Simulation summary

Formula  Space group  Functional  Result
monoclinic LiSeO₂F  P2₁/m  DFT-PBEsol  unit cell volume (10 atoms) 134.7 Å³
Cu2BeTiSe4  P-42m  DFT-r2SCAN  unit cell volume (8 atoms) 171.8 Å³
tetragonal bismuth copper cobalt oxide Bi₄CuCoO₈  P4̄  DFT-r2SCAN  unit cell volume 432.6 Å³; number of formula units Z 2
CdAg  R-3m  PET-MAD-S 1.6 (machine-learned potential)  unit cell volume (hexagonal axes) 112.6 Å³; number of atoms in the cell 6; volume per atom 18.76 Å³
orthorhombic calcium gallium oxide Ca₅Ga₆O₁₄  Cmc2₁  PBE0  unit cell volume 1364 Å³; number of atoms in the cell 100; volume per atom 13.64 Å³
orthorhombic zinc tantalum nitride ZnTaN₂  Pmma  DFT-r2SCAN  unit cell volume 937.4 Å³; number of atoms in the cell 72; volume per atom 13.02 Å³
CuAg3Ge2S6  P1  DFT-r2SCAN  unit cell volume (12 atoms) 253.0 Å³
IrRh  Pmm2  RPBE  unit cell volume (6 atoms) 86.79 Å³